Simulation summary

Bi2La4S9 (space group Pnma, No. 62) / r2SCAN+rVV10 / effective mass of electrons: 0.78 m_0
F8NiPt2 (space group C2/m, No. 12) / r2SCAN+U / effective mass of electrons: 1.90 m_0
Cd3CsNaO4 (space group Cm, No. 8) / DFT-r2SCAN / effective mass of electrons: 0.27 m_0
AuO9V3 (space group C2/c, No. 15) / DFT-r2SCAN / effective mass of electrons: 1.60 m_0